DFT results

platinum digermanide (space group Fm-3m, no. 225)
functional: optB88-vdW
cell volume V (Z = 4): 232.6 Å³

beta-sodium aluminum dioxide
functional: r2SCAN
cell volume V: 196.3 Å³
number of formula units Z: 4

KFrCl2 (space group R-3m, no. 166)
functional: PET-MAD-S 1.6+D3(BJ) (machine-learned potential)
cell volume V (hexagonal axes): 447.3 Å³
number of formula units Z: 3

Fe5NbTi4 (space group P4/mmm, no. 123)
functional: r2SCAN
cell volume V (Z = 1): 131.1 Å³
volume per atom: 13.11 Å³

NbTiSi2 (space group Cmmm, no. 65)
functional: LAK
cell volume V (8 atoms): 124.9 Å³

Sc2Pt9Ga (space group P4/mmm)
functional: r2SCAN
cell volume V (Z = 1): 185.6 Å³

MnCs2O3 (space group I2_12_12_1, no. 24)
functional: r2SCAN+U
cell volume V: 467.8 Å³
number of formula units Z: 4

LiHfIrSn (space group F-43m)
functional: r2SCAN
cell volume V: 264.2 Å³
number of formula units Z: 4
volume per atom: 16.51 Å³

IrBa3N3 (space group P6_3/m, no. 176)
functional: r2SCAN
cell volume V: 319.9 Å³
number of atoms in the cell: 14
volume per atom: 22.85 Å³

B20 cobalt monosilicide (space group P2_13, no. 198)
functional: PET-MAD-S 1.6 (machine-learned potential)
cell volume V: 83.92 Å³
number of formula units Z: 4

ZrIrLiAl (space group F-43m)
functional: mBEEF
cell volume V (Z = 4): 244.2 Å³
volume per atom: 15.26 Å³

Al2AsBi (space group R3m, no. 160)
functional: PBEsol
cell volume V (hexagonal axes): 331.7 Å³
number of atoms in the cell: 12

Be2AsI (space group P3m1, no. 156)
functional: r2SCAN+D3(BJ)
cell volume V (4 atoms): 87.13 Å³

Mg2Ge2PAs3 (space group C2, no. 5)
functional: r2SCAN
cell volume V: 383.6 Å³
number of atoms in the cell: 16

Al2InZnAs3Se (space group Pm, no. 6)
functional: HSE06
cell volume V: 194.5 Å³
number of formula units Z: 1

hcp yttrium
functional: PBE
cell volume V (2 atoms): 65.60 Å³
volume per atom: 32.80 Å³

Ho5PbTe5 (space group C2/m, no. 12)
functional: r2SCANh
cell volume V: 690.6 Å³
number of atoms in the cell: 22

H2CdSnO4 (space group Pm)
functional: MACE-MPA-0 (machine-learned potential)
cell volume V (8 atoms): 84.77 Å³

PbBiO2 (space group P6_3/mmc, no. 194)
functional: PBE
cell volume V: 162.7 Å³
number of atoms in the cell: 8

LaY2BiSe4 (space group P4/mmm)
functional: r2SCAN
cell volume V: 213.9 Å³
number of formula units Z: 1

HgCdSr4As4 (space group Cm, no. 8)
functional: HISS
cell volume V (20 atoms): 576.1 Å³

GaMn2Li2Te5 (space group P1, no. 1)
functional: r2SCAN
cell volume V: 305.2 Å³
number of formula units Z: 1
volume per atom: 30.52 Å³

Bi4Ag2Te7 (space group R-3m, no. 166)
functional: r2SCAN+rVV10
cell volume V (hexagonal axes): 1232 Å³
number of atoms in the cell: 39

HfO4C (space group Pbca, no. 61)
functional: r2SCAN+rVV10
cell volume V: 498.7 Å³
number of atoms in the cell: 48

hexagonal GST-124 (space group R-3m, no. 166)
functional: LDA
cell volume V (hexagonal axes): 614.4 Å³
number of formula units Z: 3

BiNaCl6 (space group R-3m, no. 166)
functional: r2SCAN
cell volume V (hexagonal axes, 24 atoms): 801.1 Å³

Ti3VSi8 (space group Amm2, no. 38)
functional: r2SCAN
cell volume V: 332.2 Å³
number of formula units Z: 2

PbIr2 (space group Pnma, no. 62)
functional: r2SCAN
cell volume V (12 atoms): 206.8 Å³

WNbSe4 (space group P-6m2, no. 187)
functional: PBE+D3(BJ)
cell volume V (6 atoms): 122.8 Å³

Sc3Y (space group P6_3/mmc, no. 194)
functional: HSE06
cell volume V: 218.2 Å³
number of atoms in the cell: 8

RhTeCl (space group C2/m)
functional: r2SCAN+rVV10
cell volume V: 279.2 Å³
number of atoms in the cell: 12
volume per atom: 23.27 Å³

MgHF (space group Pmn21)
functional: WC
cell volume V (6 atoms): 63.65 Å³